formula & symmetry & functional & result \\
\hline
LaYCl$_{6}$ & R$\bar{3}$, No. 148 & r²SCAN+rVV10 & unit-cell volume (hexagonal axes, Z = 3) 702.7 Å³ \\
A15 Nb$_{3}$Os & Pm$\bar{3}$n, No. 223 & GGA-PBE & unit-cell volume 136.9 Å³; number of formula units Z 2 \\
Rb2SnI2Br2 & I4/mmm & r²SCAN+rVV10 & unit-cell volume 597.7 Å³; number of atoms in the cell 14; volume per atom 42.69 Å³ \\
Mn$_{2}$NiGaN & P4/mmm, No. 123 & GGA-PBEsol & unit-cell volume 52.69 Å³; number of formula units Z 1 \\
BaMn$_{2}$O$_{4}$ & I4$_{1}$/a, No. 88 & r²SCANh & unit-cell volume (Z = 4) 384.4 Å³ \\
Nb$_{2}$C & Pnma, No. 62 & r2SCAN meta-GGA & unit-cell volume (12 atoms) 168.8 Å³; volume per atom 14.07 Å³ \\
cubic Laves phase SmRh$_{2}$ & - & GGA-PBE & unit-cell volume 440.9 Å³; number of formula units Z 8 \\
GdBiO$_{3}$ & R$\bar{3}$, No. 148 & r2SCAN meta-GGA & unit-cell volume (hexagonal axes, Z = 6) 476.7 Å³ \\
Tl$_{3}$TaSe$_{4}$ & I$\bar{4}$3m, No. 217 & r²SCAN+rVV10 & unit-cell volume 488.0 Å³; number of formula units Z 2 \\
Mn$_{2}$Co$_{2}$Pd$_{2}$GaAl & P$\bar{4}$m2, No. 115 & GGA-PBEsol & unit-cell volume (8 atoms) 102.5 Å³; volume per atom 12.81 Å³ \\
MgZn$_{3}$O$_{4}$ & Cm, No. 8 & r2SCAN meta-GGA & unit-cell volume 189.6 Å³; number of atoms in the cell 16 \\
Co$_{3}$Sn$_{2}$S$_{2}$ & R$\bar{3}$m, No. 166 & GGA-PBEsol & unit-cell volume (hexagonal axes, 21 atoms) 314.6 Å³ \\
WGeSi & Fmm2, No. 42 & GGA-PBEsol & unit-cell volume (Z = 12) 508.5 Å³ \\
FeScSb$_{2}$O$_{6}$ & P2$_{1}$/c, No. 14 & r²SCAN+U+rVV10 & unit-cell volume 1119 Å³; number of atoms in the cell 80 \\
TaPt$_{5}$ & P4/mmm, No. 123 & r2SCAN meta-GGA & unit-cell volume (Z = 1) 94.07 Å³; volume per atom 15.68 Å³ \\
Cd₄TeSeS₂ & I-42m, tetragonal & r²SCAN+rVV10 & unit-cell volume 449.0 Å³; number of formula units Z 2; volume per atom 28.06 Å³ \\
AlIn5P6 & P31m & PET-OMAD-S (machine-learned potential) & unit-cell volume 293.9 Å³; number of atoms in the cell 12 \\
HfGa12 & Fm-3m & PET-OMAD-S (machine-learned potential) & unit-cell volume 1150 Å³; number of atoms in the cell 52; volume per atom 22.11 Å³ \\
SnTl$_{2}$Se$_{2}$O$_{8}$ & R$\bar{3}$m, No. 166 & r2SCAN meta-GGA & unit-cell volume (hexagonal axes) 636.8 Å³; number of atoms in the cell 39 \\
SrCdPb$_{6}$ & Fm$\bar{3}$m, No. 225 & GGA-PBE & unit-cell volume (Z = 4) 1006 Å³ \\
Mn$_{2}$Co$_{2}$N & P4/mmm, No. 123 & r2SCAN meta-GGA & unit-cell volume 56.90 Å³; number of formula units Z 1 \\
BSb3N & P321 & r2SCAN meta-GGA & unit-cell volume 1033 Å³; number of atoms in the cell 45; volume per atom 22.96 Å³ \\
Pb2Bi2Te5 & Cm & PET-MAD-S 1.6 (machine-learned potential) & unit-cell volume 663.9 Å³; number of atoms in the cell 18; volume per atom 36.88 Å³ \\
Au & - & EAM (force field) & unit-cell volume 67.42 Å³; number of atoms in the cell 4 \\